First-principles data

Rb2CuAuBr6 (space group #139); r2SCAN+rVV10; volume of the conventional unit cell (Z = 2): 603.2 Å³
Rh2Ir (space group #71); r2SCAN; unit cell volume: 83.16 Å³; number of formula units Z: 2
InAuO (space group #67); PBE+D3; volume of the unit cell: 253.8 Å³; number of atoms in the cell: 12
ordered Lu2Se2.5S0.5 (space group #6); PBEsol; cell volume (10 atoms): 260.3 Å³